Crystal	Symmetry	Theory	Result
Ba2Pt2Au	C2/c, monoclinic	DFT (r2SCAN)	EFG Vzz (Ba) 9.96 ×10²¹ V/m²; Ba quadrupolar asymmetry parameter ηQ 0.55; Ba quadrupolar coupling constant CQ (absolute value) 56.8 MHz; highest NQR transition frequency for Ba 29.8 MHz
Y2Ru5GeSi2	P4/mbm, tetragonal	DFT (r2SCAN)	EFG Vzz (Y) -9.57 ×10²¹ V/m²; Y quadrupolar asymmetry parameter ηQ 0.95; EFG Vzz (Ge) 8.50 ×10²¹ V/m²; Ge quadrupolar asymmetry parameter ηQ 0.00; Ge quadrupolar coupling constant CQ (absolute value) 40.3 MHz; highest NQR transition frequency for Ge 6.71 MHz